Ca₂CuAgCoO₂S₂ (I4̄m2, #119) by GGA-PBEsol (remark: another spin order may be lower) -> total magnetic moment 1.77 μB per formula unit
Sr5Zn (C2/m) by r²SCAN -> total magnetic moment 0.1 μB per formula unit
ErCrO4 (I41/a) by r²SCAN+U (remark: 4f moments left out; the magnetic order is undecided) -> total magnetic moment 0.00 μB per formula unit
BaMgVF₆ (P3̄1m, #162) by r²SCAN+U -> total magnetic moment 0.00 μB per formula unit
CrSn₇Ge₂O₂₀ (C2/m, #12) by PBE+U (remark: another spin order may be lower) -> total magnetic moment 2.01 μB per formula unit
IrPTe (Pbca, #61) by r²SCAN -> total magnetic moment 0.00 μB per formula unit
NaPb₇ (Fm3̄m, #225) by r²SCAN -> total magnetic moment 0.00 μB per formula unit
rock-salt magnesium monoxide by r²SCAN0 -> total magnetic moment 0.00 μB per formula unit
(S₁₂)(CO₂) (P1̄, #2) by HSE06+D3 -> total magnetic moment 0.00 μB per formula unit
Mn₂Fe₄CoNi (P4mm, #99) by r²SCAN (remark: another spin order may be lower) -> total magnetic moment 20.52 μB per formula unit
Mg₅Al₂O₈ (R3m, #160) by r²SCANh -> total magnetic moment 0.00 μB per formula unit
Fe3Sn (Fm-3m) by GGA-PBE -> total magnetic moment 6.59 μB per formula unit
CaMg₄Se₅ (I4/m, #87) by r²SCAN -> total magnetic moment 0.00 μB per formula unit
CrPdOSe (Pm) by DFT-LDA -> total magnetic moment 0.00 μB per formula unit
Li₂Cd₅O₅ (C2/m, #12) by r²SCAN -> total magnetic moment 0.00 μB per formula unit
Li₂SrCaN₂ (P4̄m2, #115) by r²SCAN -> total magnetic moment 0.00 μB per formula unit
LiNi₄Ga₃Rh₄O₁₆ (P4̄m2, #115) by r²SCAN (remark: the magnetic order is undecided) -> total magnetic moment 6.00 μB per formula unit
cesium hexachlororhenate(IV) (Fm3̄m, #225) by r²SCAN+rVV10 -> total magnetic moment 0.00 μB per formula unit
YNiSi (P4/nmm, #129) by r²SCAN -> total magnetic moment 0.00 μB per formula unit
LiCa3C20 (Pmmm) by r²SCAN -> total magnetic moment 0.00 μB per formula unit
La2CoO4 (P42/ncm) by r²SCAN -> total magnetic moment 0.00 μB per formula unit
BaMn₂Ge₂ (I4/mmm, #139) by WC (remark: other calculations of this phase find no net moment) -> total magnetic moment 4.37 μB per formula unit
SrMn₂Sb₂ (P3̄m1, #164) by PBEsol+SOC (remark: not the ground state) -> total magnetic moment 6.68 μB per formula unit
BaVN₂ (Cmce, #64) by r²SCAN -> total magnetic moment 0.00 μB per formula unit